First-principles data

We ran WC on Mn3Si (space group Pm-3n) and found that its electronic DOS in a window of about ±0.2 eV centered on the Fermi energy is 1.396 states/eV per atom, its spin polarisation of the electronic states near the Fermi level is 28.54 % and its largest local spin magnetic moment μ_spin is 0.478 μ_B. In the lab, Mn3Si (DO3, Fm-3m) shows an ordered moment of 1.7 μB (for Mn, B site, neutron diffraction).
When Ru3Pt (space group Pm-3m) (on the lattice of Fe3Pt) is calculated with GGA-PBEsol, the electronic DOS in a window of about ±0.2 eV centered on the Fermi energy is 0.835 states/eV per atom and the Fermi velocity averaged over the Fermi surface is 7.119 10⁵ m/s.
We ran GGA-PBEsol on orthorhombic CoAlNO (space group Pmc2₁, no. 26) (remark: not the ground state) and found that its electronic DOS in a window of about ±0.2 eV centered on the Fermi energy is 0.745 states/eV per atom, its spin polarisation of the electronic states near the Fermi level is -48.57 % and its largest local spin magnetic moment μ_spin is 2.406 μ_B.
We ran DFT-LDA on the (100) surface plane of monoclinic Ba₂Sr₆Ca (space group C2/m, no. 12) (d_slab = 12.5 Å) (remark: doubtful) and found that its electronic DOS in a window of about ±0.2 eV centered on the Fermi energy is 1.263 states/eV per atom.
When ScRhPt2 (space group P4/mmm) (-2% uniaxial strain along [100]) is calculated with revTPSS, the electronic DOS in a window of about ±0.2 eV centered on the Fermi energy is 0.789 states/eV per atom, the Fermi velocity averaged over the Fermi surface is 4.446 10⁵ m/s, the strain energy is 4.361 meV atom⁻¹ and the applied uniaxial stress (σ > 0 for tension) is -4.304 GPa.
We ran r²SCAN on cubic Ni₂AuSn (space group Fm3̄m, no. 225) and found that its electronic DOS in a window of about ±0.2 eV centered on the Fermi energy is 0.504 states/eV per atom and its Fermi velocity averaged over the Fermi surface is 7.054 10⁵ m/s.
We ran optPBE-vdW on tetragonal ScMgPt₂Al (space group I4̄m2, no. 119) and found that its electronic DOS in a window of about ±0.2 eV centered on the Fermi energy is 0.557 states/eV per atom.
We ran HSE12s on the (110) surface plane of orthorhombic MgHf₃N (space group Cmcm, no. 63) (d_slab = 12.5 Å) and found that its electronic DOS in a window of about ±0.2 eV centered on the Fermi energy is 0.618 states/eV per atom.